Calculated properties

Q: What does DFT-r2SCAN give for AlBCu2S4 (I-4)?
A: The net magnetic moment is 0.00 μB per formula unit.

Q: What does DFT-HSE06 give for Ni2TiIn (Fm-3m)?
A: The total moment μ_tot is 0.73 μB per formula unit.

Q: What does DFT-r2SCAN give for MnFeGa (Pnma)?
A: The total moment μ_tot is 0.00 μB per formula unit.

Q: What does r2SCAN+rVV10 give for Br3PrSrTe (P4mm) (remark: 4f moments left out)?
A: The net magnetic moment is 0.00 μB/formula unit.

Q: What does rev-vdW-DF2 give for Bi2BrISr2 (P4/nmm)?
A: The magnetic moment is 0.00 μB per formula unit.

Task: estimate the DFT-HSE06 result for forsterite (Mg2SiO4) (Pnma).
Answer: magnetic moment per formula unit 0.00 μB

Q: What does DFT-r2SCAN give for B3BeHf2 (P63/mmc)?
A: The net magnetic moment per f.u. is 0.00 μ_B.

Task: estimate the r2SCAN+U result for Ca3O5VYb (Cm).
Answer: magnetic moment per formula unit 0.00 μB

Task: estimate the r2SCAN+U result for ZnNiP2O7 (P21/c).
Answer: net magnetic moment per f.u. 0.00 μ_B

Task: estimate the DFT-r2SCAN result for Ni2SeO6 (P42/mnm) (remark: another spin order may be lower).
Answer: magnetic moment 2.02 μB per formula unit

Task: estimate the PBE+U result for BiF6Mn (Cmme).
Answer: magnetic moment 0.00 μB per formula unit

Q: What does DFT-r2SCAN give for Be7FO9Ta (P2221)?
A: The magnetic moment is 0.00 μB/formula unit.

Task: estimate the r2SCAN+rVV10 result for GaSe (P-6m2).
Answer: magnetic moment 0.00 μB per formula unit

Q: What does TASK give for Ce2HfN2S2 (I4/mmm) (remark: another spin order may be lower)?
A: The magnetic moment is 2.00 μB per formula unit.

Q: What does DFT-r2SCAN give for InZrS3Cl (P21/m)?
A: The magnetic moment is 0.00 μB/formula unit.

Q: What does DFT-PBEsol give for Co2Ni5Pt (P4/mmm) (remark: another spin order may be lower)?
A: The total spin moment per formula unit is 7.18 μB.

Task: estimate the DFT-r2SCAN result for Na2S4SiZn (I-4).
Answer: net magnetic moment per f.u. 0.00 μ_B

Q: What does TM give for Ag2CuFe (P4/mmm) (remark: another spin order may be lower)?
A: The total spin moment per formula unit is 2.84 μB.

Q: What does DFT-r2SCAN give for As2CaCo2 (I4/mmm)?
A: The magnetic moment is 1.66 μB per formula unit.

Q: What does DFT-r2SCAN give for C12Ge8Hf3Nb9Ti4 (R3m)?
A: The net magnetic moment is 0.00 μB per formula unit.

Task: estimate the DFT-HSE06 result for AlAs2KMg (P2/m).
Answer: net moment 0.00 μB/formula unit

Q: What does DFT-r2SCAN give for F7HfIn (Cmcm)?
A: The net moment per formula unit is 0.00 μB.

Q: What does DFT-r2SCAN give for In4Pt3 (P4/mmm)?
A: The net moment is 0.00 μB/formula unit.

Task: estimate the r2SCAN+rVV10 result for GeNaNbO5 (Cc).
Answer: net magnetic moment 0.00 μB per formula unit

Task: estimate the DFT-r2SCAN result for AlCd2CuTe4 (I-4).
Answer: magnetic moment per formula unit 0.00 μB

Q: What does DFT-PBEsol give for KPd2Si2 (I4/mmm)?
A: The net magnetic moment is 0.00 μB per formula unit.

Q: What does r2SCAN+rVV10 give for Au2O5Pb (P-1)?
A: The total moment μ_tot is 0.00 μB per formula unit.

Q: What does r2SCAN+rVV10 give for Na2CuBe3P3 (P-6m2)?
A: The total spin moment per formula unit is 0.00 μB.

Task: estimate the r2SCAN+U result for Pb4Fe3O8Cl (P4/mmm).
Answer: total magnetic moment 0.00 μB/formula unit

Task: estimate the DFT-r2SCAN result for Nb2Pd3Se8 (Pbam).
Answer: magnetic moment 0.00 μB/formula unit

Task: estimate the revTPSS result for MnAs (P63/mmc).
Answer: magnetic moment 2.72 μB per formula unit

Task: estimate the LAK result for AlCoNiTi (P4mm) (remark: another spin order may be lower).
Answer: magnetic moment 1.35 μB per formula unit